Computed values

Bi₂TeSe₆ (R-3m)
functional: r2SCAN+rVV10
unit cell volume (hexagonal axes, Z = 3): 745.2 Å³

MgNiAs (P4/nmm)
functional: r2SCAN
cell volume: 92.40 Å³
number of formula units Z: 2
volume per atom: 15.40 Å³